| formula | symmetry | system | experimental value | theory | average electron effective mass [mₑ] |
|---|---|---|---|---|---|
| zinc-blende boron phosphide | - | 2 GPa | BP (zincblende, F-43m) at ambient pressure: electron mass = 0.67 m_e (300 K) | TPSS | 0.30 |
| rock-salt strontia | Fm-3m | - | electron mass = 0.77 m_e (polaron, Hall mobility) | DFT-PBEsol | 0.50 |
| monoclinic AlTeI | P2_1/c | - | - | DFT-r2SCAN | 0.93 |
| orthorhombic scandium oxychloride (ScOCl) | Pmmn | - | - | r2SCAN+rVV10 | 2.03 |